## Sm2O2S [P-3m1]
TM results
remark: other calculations of this phase find no net moment
magnetic moment: 10.0 μB per formula unit

## Fe₄Pd₄Ni [I4/mmm]
HSEsol results
remark: doubtful: the run may have ended in a false, metastable or unconverged electronic or spin state; another spin order may be lower
total spin moment: 15.16 μB/formula unit

## GdScS₃ [Pnma]
optB88-vdW results
remark: in its own antiferromagnetic order
net moment per formula unit: 0.00 μB

## CsPdTe [C2/m]
DFT (r2SCAN) results
total spin moment per formula unit: 0.00 μB

## Ca₅Se₄I₂ [P3̄m1]
r2SCAN+rVV10 results
total magnetic moment per formula unit: 0.00 μB

## Li₆BeO₄ [C2/c]
DFT (r2SCAN) results
magnetic moment per formula unit: 0.00 μB

## SrCaRe₂O₆ [P2₁/m]
DFT (r2SCAN) results
net magnetic moment: 0.00 μB/formula unit

## Rh₂Si [Pnma]
optB88-vdW results
magnetic moment per formula unit: 0.00 μB